Computed values

Crystal; Space group; Theory; Theoretical band gap by G0W0 [eV]
BePo; P63mc; G₀W₀@r2SCAN; 2.77
LaYO₂(O₂); Cm, No. 8; G₀W₀@r2SCAN; 6.15